Calculated properties

r2SCAN with HSE06 band edges gives Ca on a CdZnTe2(001) substrate (remark: this method failed a lab check: a barrier's change between two contacts on one III–V crystal; this method failed a lab check: a barrier's change between two nitrides or other such compounds on Si or Ge) a hole barrier of 1.49 eV.
r2SCAN with HSE06 band edges predicts that a crystalline Hf3Ti/HfO2 stack, interfacial oxygen 7 nm⁻² (remark: a learned potential made the glass; doubtful) has a hole barrier of 4.344 eV.